Simulation summary

Formula & Space group & Case & Method & Remark & Result \\
\hline
CaMgGe & Pnma & - & r2SCAN + spin-orbit coupling & The undoped crystal's own electrons and holes change the coefficient by 10 μV/K or more up to 10¹⁸ per cm³ at 300 K, up to 10¹⁹ at 600 K and up to 10²⁰ at 900 K, and the second set's often at heavier doping and lower temperature too. Those values, of which some even have their sign reversed, hang on the gap, and on giving electrons and holes the same relaxation time. r2SCAN usually makes a gap too narrow. HSE06 gives these bands a gap of 0.27 eV & undoped conductivity σ divided by scattering time τ at 300 K 0.068 ×10¹⁸ per Ω m s; undoped conductivity σ divided by scattering time τ at 600 K 0.95 ×10¹⁸ per Ω m s; undoped conductivity σ divided by scattering time τ at 900 K 3.1 ×10¹⁸ per Ω m s \\
HoCuO3 & Pnma, no. 62 & - & r2SCAN+U & - & incompressibility 193 GPa \\
trirutile Cr2TeO6 & - & double counting: following, kelvin: 600 & PBEsol+DMFT at 600 K, paramagnetic & - & paramagnetic DFT+DMFT gap 2.0 eV; largest PM-state long-lived site magnetic moment along one axis calculated with DMFT 2.90 μB; largest instantaneous local magnetic moment along one axis from DMFT 3.07 μB \\
La3CuGa & P21/m & - & r²SCAN & - & orbital-resolved DOS at EF for La 5d (eV⁻¹ per La atom) 0.92; orbital-resolved DOS at EF for La 4f (eV⁻¹ per La atom) 0.11; orbital-resolved DOS at EF for Cu 3d (eV⁻¹ per Cu atom) 0.11; orbital-resolved DOS at EF for Ga 4s (eV⁻¹ per Ga atom) 0.025; orbital-resolved DOS at EF for Ga 4p (eV⁻¹ per Ga atom) 0.39 \\
MgSc5Mn3Ni3 & Imm2, no. 44 & - & PBEsol & - & cell volume per atom 15.6 Å³/atom \\
La2Mg3Ni2Zn & Cm & - & r²SCAN & - & interstitial electron count per f.u. 0.24 \\
MgCu6In & Amm2, no. 38 & - & r²SCAN & - & ε″ (interband, 3 eV) 9.4; ε″ (interband, 5 eV) 5.6 \\
KLi2AcSb2 & P-3m1, no. 164 & - & HSE06 & - & computed energy gap 1.20 eV \\
Cs3RbNa2As2 & P3m1, no. 156 & lattice fixed to that of Cs3RbNa2P2 & SG4 & - & frequency of the lowest Γ-point optical mode (negative values denote imaginary frequencies) 28.05 cm-1 \\
Ca3Au8Bi & P3m1, no. 156 & - & r²SCAN & - & Au 5d electron count per atom (filled states) 9.8; centre of gravity of the occupied Au 5d states with respect to the Fermi energy -4.67 eV; Bi 6s electron count per atom (filled states) 1.9; centre of gravity of the occupied Bi 6s states with respect to the Fermi energy -11.00 eV; Bi 6p electron count per atom (filled states) 3.9; centre of gravity of the occupied Bi 6p states with respect to the Fermi energy -2.76 eV \\
Sn2GeS2Se4 & C2/m, no. 12 & two-dimensional structure, 1-layer-thick film & r2SCAN+D3(BJ) & - & cleaving energy 0.31 J m-2 \\
Ca3Co3N5 & P-1, no. 2 & - & r²SCAN & - & electronic DOS at the Fermi energy 0.20 per eV per atom \\
Mg6Bi2PN & Fm-3m, no. 225 & - & r2SCAN + spin-orbit coupling & The undoped crystal's own electrons and holes change the coefficient by 10 μV/K or more up to 10¹⁸ per cm³ at 600 K and up to 10¹⁹ at 900 K, and the second set's often at heavier doping and lower temperature too. Those values hang on the gap, and on giving electrons and holes the same relaxation time. r2SCAN usually makes a gap too narrow. HSE06 gives these bands a gap of 0.61 eV & thermopower of the undoped material at 300 K assuming DOS-proportional scattering -810 μV/K; thermopower of the undoped material at 600 K assuming DOS-proportional scattering -300 μV/K; thermopower of the undoped material at 900 K assuming DOS-proportional scattering -172 μV/K \\
Cu3Al & Pmmm & - & r²SCAN & - & Cu 3d electron count per atom (filled states) 9.8; centre of gravity of the occupied Cu 3d states with respect to the Fermi energy -3.45 eV; Al 3p electron count per atom (filled states) 2.7; centre of gravity of the occupied Al 3p states with respect to the Fermi energy -4.38 eV \\
Y2Fe5B4 & Fmmm & - & r²SCAN & - & ε″ (interband, 0.5 eV) 36; ε″ (interband, 0.75 eV) 37; ε″ (interband, 1 eV) 31; ε″ (interband, 1.25 eV) 26; ε″ (interband, 1.5 eV) 22; ε″ (interband, 2 eV) 16 \\
Tl2ZrSe3 & P21/m, no. 11 & - & r²SCAN & - & cell volume per atom 28.9 Å³/atom \\
Chevrel-phase Mo3S4 & - & point defect Br_S (3-fold site), 1 in every 16 substituted & r²SCAN & - & cell parameter a 9.337 Å; unit cell dimension c 10.80 Å; ⟨d⟩ from the doped site to its 3 NNs 2.644 Å; relative change in volume per atom 0.444 % \\
Ca3IrO6 & R-3, no. 148 & - & r²SCAN & - & Curie temperature 43 K; mean-field critical temperature 64 K; Weiss temperature -112 K; magnon band width 13 meV \\
Sc2InN3 & P2/m, no. 10 & point defect Ga_In, 1 in every 4 substituted & HSE06 & doubtful: it includes the strain energy of another functional's geometry & substitution energy E_sub -0.51 eV \\
AgCd2AlO4 & I-42m & Ag on Cd's site & r2SCAN with HSE06 band edges & further charges may be stable & transition level ε(0/-) measured from the VBM 0.95 eV; transition level ε(0/-) measured down from the CBM 0.41 eV \\
Zr4N5Te & P-3m1, no. 164 & - & PBEsol & - & shear modulus μ 32 GPa; Young's modulus E 89 GPa \\
Zr3RuCd2 & P4/mmm, no. 123 & lattice fixed to that of Ti3RuCd2 & r²SCAN & without LO-TO splitting & highest phonon wavenumber at q = 0 (without LO–TO splitting) 262 cm-1 \\
KAgF4 & I4/mcm, no. 140 & (001) slab, terminated by half a plane of Ag over 2 F, from the bulk band edges & HSE06 & - & VBM depth below vacuum 10.73 eV \\
Sn2P2S6 & R-3, no. 148 & - & r2SCAN + spin-orbit coupling & - & intrinsic a-axis thermopower at 900 K -158 μV/K; undoped thermopower at 900 K with ∇T along c 950 μV/K \\
V3Ru4Cu & R-3m, no. 166 & - & r²SCAN & - & magnetic moment per atom 0.00 μB per atom \\
Ti2Co3Ag2 & R3m & - & N12 & - & mean density of states in a window of roughly ±0.2 eV centred on EF 1.225 states/eV per atom; spin polarisation of the electronic states near the Fermi level -25.54 %; maximum site-projected spin moment 1.725 μB \\
Zr2WAl3 & R-3m, no. 166 & - & r²SCAN & - & mean Zr Bader volume 16.2 Å3; mean W Bader volume 35.2 Å3; mean Al Bader volume 13.2 Å3 \\
TaRh4Al5 & P4/mmm, no. 123 & - & PBEsol & - & frequency of the lowest Γ-point optical mode (negative values denote imaginary frequencies) 71.54 cm-1; ρph(300 K) in the ab plane 12.06 micro-ohm cm; phonon resistivity ρph parallel to c at T = 300 K 17.65 micro-ohm cm; dimensionless electron–phonon coupling λel-ph 0.194; electronic mean free path at T = 300 K 19.75 nm \\
α-AlF3 & R-3c, no. 167 & (10-10) slab & r²SCAN & - & CO adsorption energy E_ads from the exchange-correlation functional used in this trial -0.41 eV; CO bond distance in the adsorbed state 1.118 Å \\
Ba2AgAu & Pmc21, no. 26 & - & r²SCAN & - & nearest-neighbour bond length d(Ag–Au) 3.00 Å; nearest-neighbour bond length d(Ba–Ag) 3.42 Å; nearest-neighbour bond length d(Ba–Au) 3.45 Å \\
Sc6SbAs3S2 & P-1 & neutral As vacancy (site 1 of 2), 36-atom cell, from the pure elements & PET-MAD-S 1.6 (machine-learned potential) & - & formation enthalpy 3.78 eV \\
TiNb3C4 & Pm-3m & - & SevenNet-0 (machine-learned potential) & - & formation enthalpy -0.64 eV/atom \\